Sb2Se2Te (space group No. 160), -1% [0001] uniaxial strain | rVV10 (remark: without LO-TO splitting) | ω_max(Γ) 177 cm-1
Sr2OIBr (space group No. 46), biaxially strained by -0.75% in the (100) plane | DFT (r2SCAN) (remark: without LO-TO splitting) | ω_max(Γ) 466 cm-1
TaCoIr2 (space group I-4m2) | DFT-PBEsol (remark: without LO-TO splitting) | ω_max(Γ) 198 cm-1
YPdAs (space group No. 186) | PET-OMAD-S (machine-learned potential) (remark: without LO-TO splitting) | ω_max(Γ) 230 cm-1
Mg4NiSTe4 (space group No. 82) | PET-OMat-S (machine-learned potential) (remark: without LO-TO splitting) | ω_max(Γ) 308 cm-1
InCrF5 (space group No. 71) | r²SCAN+U (remark: has imaginary modes; without LO-TO splitting) | ω_max(Γ) 661 cm-1
La2CoSn (space group No. 160) | PET-OMat-S (machine-learned potential) (remark: without LO-TO splitting) | ω_max(Γ) 187 cm-1
Hf2TiRu3Fe3Ge3 (space group No. 44) | DFT-PBEsol (remark: without LO-TO splitting) | ω_max(Γ) 285 cm-1
BiS2 (space group P-1) | rVV10 (remark: without LO-TO splitting) | ω_max(Γ) 425 cm-1
cubic Laves phase TaCo2 | EAM (force field) (remark: without LO-TO splitting) | ω_max(Γ) 424 cm-1
Ti4TaV3Mn2 (space group No. 38), +3% [100] uniaxial strain | PET-OMAD-S (machine-learned potential) (remark: without LO-TO splitting) | ω_max(Γ) 297 cm-1
CdCo2P2 (space group No. 139), biaxially strained by +1.5% in the (100) plane | DFT (r2SCAN) (remark: without LO-TO splitting) | ω_max(Γ) 434 cm-1
LiHfRhSi (space group No. 216) | PET-MAD-S 1.6 (machine-learned potential) (remark: without LO-TO splitting) | ω_max(Γ) 402 cm-1
In3BN3P (space group No. 156) | N12 (remark: without LO-TO splitting) | ω_max(Γ) 944 cm-1
La2Rh3Ge (space group No. 166) | HSEsol (remark: without LO-TO splitting) | ω_max(Γ) 262 cm-1
Ga2Al3P2Sb3 (space group No. 160), at a pressure of 1.5 GPa | hybrid DFT (HSE06) (remark: without LO-TO splitting) | ω_max(Γ) 397 cm-1
wurtzite BeO (space group No. 186) | DFT-PBEsol (remark: without LO-TO splitting) | ω_max(Γ) 871 cm-1; vs observed: highest zone-centre phonon 1097 cm⁻¹ (bromellite, Raman)
CaPdGa2Ge (space group No. 107) | hybrid DFT (HSE06) (remark: without LO-TO splitting) | ω_max(Γ) 237 cm-1
MgIn2SnAs4 (space group No. 121), biaxially strained by +1.5% in the (001) plane | hybrid DFT (HSE06) (remark: without LO-TO splitting) | ω_max(Γ) 278 cm-1
InAl2P3 (space group No. 31) | DFT-PBEsol (remark: without LO-TO splitting) | ω_max(Γ) 444 cm-1
Mg3Cd2HgTe6 (space group No. 156) | DFT-PBEsol (remark: without LO-TO splitting) | ω_max(Γ) 270 cm-1
Al3InAs4 (space group P-43m), at 6 GPa | BLYP (remark: without LO-TO splitting) | ω_max(Γ) 373 cm-1
Ca2RhF8 (space group No. 12) | DFT (r2SCAN) (remark: without LO-TO splitting) | ω_max(Γ) 646 cm-1
CaTiO3 (space group No. 167) | B3LYP (remark: without LO-TO splitting) | ω_max(Γ) 828 cm-1
TaRhCoZn (space group No. 119) | PET-OMat-S (machine-learned potential) (remark: without LO-TO splitting) | ω_max(Γ) 209 cm-1
Pb4Cd2Se5Te (space group No. 164), biaxially strained by -0.75% in the (0001) plane | DFT-PBEsol (remark: without LO-TO splitting) | ω_max(Γ) 154 cm-1
Mg5ZnO6 (space group P4/mmm), at 6 GPa | DFT-PBEsol (remark: without LO-TO splitting) | ω_max(Γ) 672 cm-1
Tl3InP2Sb2 (space group No. 5), in the Tl3InP2Bi2 lattice | DFT-PBEsol (remark: without LO-TO splitting) | ω_max(Γ) 276 cm-1
V8CrMo3 (space group C2/m) | MACE-MPA-0 (machine-learned potential) (remark: without LO-TO splitting) | ω_max(Γ) 292 cm-1
Ti4AuAsO2 (space group P-6m2) | MACE-MPA-0 (machine-learned potential) (remark: doubtful: it relaxed to a cell whose proportions differ from the given one's by over 8%; without LO-TO splitting) | ω_max(Γ) 308 cm-1
CuSn2 (space group No. 225) | HISS (remark: without LO-TO splitting) | ω_max(Γ) 128 cm-1
ZnScInS3 (space group No. 63) | DFT (r2SCAN) (remark: has imaginary modes; without LO-TO splitting) | ω_max(Γ) 344 cm-1